DFT results

We ran r²SCAN on Ti3AlC (Pm-3m) and found that its unit cell volume is 72.36 Å³ and its number of formula units Z is 1.
We ran r2SCAN+rVV10 on K2TcBr4Cl2 (I4/mmm) and found that its unit cell volume (Z = 2) is 516.4 Å³.
When NbNi3 (Pmmn) is calculated with AM05, the unit cell volume (Z = 2) is 94.88 Å³.
When CaCdClF3 (R3m) is calculated with r²SCAN, the unit cell volume (hexagonal axes) is 294.1 Å³, the number of atoms in the cell is 18 and the volume per atom is 16.34 Å³.
When MoNiGe2 (P4mm) is calculated with LDA, the unit cell volume (4 atoms) is 58.05 Å³.
When orthorhombic Sb2Se3 is calculated with r2SCAN+D4, the unit cell volume (20 atoms) is 561.6 Å³.
We ran r²SCAN on Hf2Ni2Sn (Cmmm) and found that its unit cell volume (Z = 2) is 171.9 Å³.
We ran PBEsol on MoP (P-6m2) and found that its unit cell volume (Z = 1) is 28.25 Å³.
We ran PET-MAD-S 1.6 (machine-learned potential) on Ga4Sb3As (P-43m) and found that its unit cell volume is 218.5 Å³, its number of atoms in the cell is 8 and its volume per atom is 27.31 Å³.
When Sr2ScRuO6 (C2/m) is calculated with HSE06, the unit cell volume (20 atoms) is 251.0 Å³.
We ran PBEsol on CaCd2Zn2Te5 (R3m) and found that its unit cell volume (hexagonal axes) is 991.1 Å³ and its number of atoms in the cell is 30.
We ran vdW-DF-C09 on C46H54Si2 (P-1) (remark: doubtful: the cell isn't fully relaxed) and found that its unit cell volume is 916.7 Å³, its number of atoms in the cell is 102 and its volume per atom is 8.987 Å³.